Computed values

PaN in Fm-3m, (100) surface by r²SCAN => workfunction 2.41 eV
Rb2K2ZnCdPbSn in Cm, No. 8, superlattice, 1/1 stacking by TASK => calculated bandgap 0.78 eV
CuBiSb2 in P4/nmm by r2SCAN+rVV10 => mass density 8.04 g/cm³, signed distance to the hull of all other phases (positive above) 192 meV atom⁻¹, cohesive energy (E_coh) 2.88 eV/atom, electronic density of states at the Fermi level N(EF) 0.53 per eV per atom
Mg2La2Pd in I4/mmm, No. 139, biaxial ε∥ = -1.5%, (001) plane by r²SCAN => minimum optical phonon frequency ω_min at the Γ point (imaginary modes negative) 51.03 cm^-1
EuIr4B4 in P4_2/n, No. 86 by r²SCAN => elastic stiffness C16 29.3 GPa
CuAgZn4 in P4/mmm, No. 123 by r²SCAN => modulus of rigidity (G) 27.9 GPa, elastic modulus (E) 77.1 GPa, ν 0.38, mass density 8.58 g/cm³, K 110 GPa, universal anisotropic index 40
CuSF in P-1, No. 2 by HSE06 => calculated direct band gap 0.83 eV
AsF in P2_1, No. 4 by r2SCAN+rVV10 => mass density 4.25 g/cm³, signed distance to the hull of all other phases (positive above) 20 meV atom⁻¹, cohesive energy (E_coh) 3.48 eV/atom, electronic density of states at the Fermi level N(EF) 0.03 per eV per atom
Mg15In in P-6m2, No. 187 by r²SCAN => Im ε_inter at ħω = 3 eV 2.5, Im ε_inter at ħω = 5 eV 0.47
Ti4GeC2Se in P-6m2 by r²SCAN (remark: metallic, and in good metals electrons carry most of the heat) => bulk modulus divided by modulus of rigidity 1.39, longitudinal acoustic velocity 7.56 km s⁻¹, shear sound velocity 4.58 km s⁻¹, average speed of sound 5.06 km s⁻¹, Debye temperature 635 K, minimum lattice thermal conductivity κ_min 1.6 W/(m K)
LaHf2Co9 in R-3m, No. 166 by r²SCAN => magnitude of the Hf quadrupole coupling constant 612 MHz, position of the highest-frequency peak in the hafnium NQR spectrum 131 MHz
Ca2GaIO6 in R3, No. 146 by r²SCAN => electron band mass 0.90 m_0
K3DyBi2Se6 in C2/m by r2SCAN+rVV10 => hole eff. mass (b direction) 0.57 m_0, a-axis hole effective mass 0.60 m_0
Ti4PdCu in Cmmm, No. 65 by r²SCAN => magnitude of the Cu quadrupole coupling constant 19.8 MHz, position of the highest-frequency peak in the copper NQR spectrum 9.90 MHz
ordered MgS0.2Te0.8 in I-4m2, No. 119 by PET-OMAD-S (machine-learned potential) => bulk elastic modulus 38 GPa
RbCa2Cl5 in Immm, No. 71, neutral Cu interstitial (Cu_i), 32 atoms per supercell by DD-RSH-CAM => calculated largest spacing between adjacent energy levels near the Fermi level 4.932 eV, calculated energy of the lowest unoccupied state relative to the highest occupied state 2.019 eV, total magnetization of the cell 1 Bohr magnetons, maximum spin magnetic moment on a single atom 0.089 Bohr magnetons